First-principles data

Formula & Symmetry & Functional & Enthalpy of mixing ΔH$_{mix}$ from the R3m end members CdGaAsS and CdAlAsS [meV atom⁻¹] \\
\hline
Cd2AlGaAs2S2 & Pm & HSE06 & 0.695 \\